Computed values

Calculations on Ce2Ti2SiO9 in C2/m, monoclinic with r²SCAN+U shifted to the HSE06 gap yield a calculated absorption onset energy minus bandgap of 0.01 eV, a photon energy at which the direct absorption coefficient reaches 10 μm⁻¹ of 5.34 eV, a coefficient of direct absorption for 589 nm light of 4.0 per μm and an ideal solar cell efficiency for a 0.5 μm thick absorber with direct absorption only of 16.3 %.
With r²SCAN, we obtain for Mg5Ag4Ge in P4/mmm, tetragonal a ρλ product along the least favorable axis of 16.2 ×10⁻¹⁶ Ω m².